First-principles data

Task: estimate the DFT (r2SCAN) result for hexagonal Y3PtAl3Ge2 (#189).
Answer: D(E_F) 0.44 per eV per atom

Task: estimate the DFT (r2SCAN) result for Ta2Pd9Al (P4/mmm).
Answer: D(E_F) 0.63 per eV per atom

Q: What does DFT (r2SCAN) give for tetragonal MnNiAl2 (#123)?
A: The D(E_F) is 0.46 per eV per atom.

Q: What does DFT (r2SCAN) give for tetragonal Rh3Ir4 (#139)?
A: The D(E_F) is 0.93 per eV per atom.